Computed values

1. Y2GaSi (space group Amm2): r2SCAN volume of the conventional unit cell (8 atoms) 182.2 Å³, volume per atom 22.78 Å³
2. Bi (space group I4/mmm): PET-MAD-S 1.6 (machine-learned potential) volume of the conventional unit cell (2 atoms) 61.98 Å³
3. AgBiSeF2 (space group Cmcm): PBE0+SOC volume of the conventional unit cell (20 atoms) 443.1 Å³
4. Fe3Al2Si4 (space group Cmcm): r2SCAN volume of the conventional unit cell (Z = 4) 438.5 Å³
5. TiNiGe (space group Pnma): LDA volume of the conventional unit cell (12 atoms) 156.3 Å³
6. AcThBiTe (space group P4/mmm): PBEsol volume of the conventional unit cell (Z = 1) 137.5 Å³
7. Ca3MgZn2N2P2 (space group Pm): PBEsol volume of the conventional unit cell 172.1 Å³, number of atoms in the cell 10, volume per atom 17.21 Å³
8. CaAgVO4 (space group Pnma): r2SCAN+U volume of the conventional unit cell (28 atoms) 388.4 Å³